According to PET-OMAD-S (machine-learned potential), SrS3 (Aea2, No. 41) has a unit cell volume of 384.0 Å³ and a number of atoms in the cell of 16.

According to r2SCAN+rVV10, KReI6 (P-1, No. 2) has a volume of the unit cell (Z = 1) of 301.2 Å³.

According to DFT (r2SCAN), TaNi2Al2Ge (I4/mmm) has a cell volume V of 319.5 Å³ and a number of formula units Z of 4.

According to DFT (r2SCAN), AlZr3N5 (C2/m, No. 12) has a cell volume V (Z = 4) of 460.4 Å³ and a volume per atom of 12.79 Å³.

According to DFT (PBE), ScInN2 (R-3m, No. 166) has a volume of the unit cell (hexagonal axes) of 148.0 Å³ and a number of formula units Z of 3.

According to DFT (r2SCAN), NiGaSi (F-43m, No. 216) has a cell volume (12 atoms) of 166.1 Å³.

At the hybrid DFT (HSE06) level, Zn4Ta2O9 (P-3c1, No. 165) shows a unit cell volume of 329.7 Å³ and a number of atoms in the cell of 30.

At the DFT (r2SCAN) level, Y3Ir2 (P-3m1, No. 164) shows a cell volume V of 117.7 Å³ and a number of formula units Z of 1.

At the DFT (PBEsol) level, CaRh3Sn2 (P6mm) shows a cell volume V of 117.4 Å³, a number of formula units Z of 1 and a volume per atom of 19.57 Å³.

At the rev-vdW-DF2 level, SeO3 (Cmcm) shows a volume of the conventional unit cell (16 atoms) of 310.8 Å³ and a volume per atom of 19.42 Å³.

At the hybrid DFT (HSE06) level, CsGeBiI6 (P312, No. 149) shows a cell volume V of 467.3 Å³, a number of formula units Z of 1 and a volume per atom of 51.92 Å³.

According to r2SCAN+rVV10, KMnHO (Cmce, No. 64) has a unit-cell volume of 484.8 Å³ and a number of atoms in the cell of 32.

According to DFT (r2SCAN), Mg3Cd (P63/mmc) has a unit cell volume of 170.8 Å³ and a number of formula units Z of 2.

According to HSE06+D3, HgGa2S4 (I-4, No. 82) has a unit cell volume (Z = 2) of 305.2 Å³.

At the PET-OMat-S (machine-learned potential) level, half-Heusler ZrRhSb shows a unit-cell volume of 253.4 Å³ and a number of formula units Z of 4.

At the r2SCAN+U level, NaAlCr4O8 (F-43m, No. 216) shows a volume of the unit cell of 582.4 Å³ and a number of formula units Z of 4.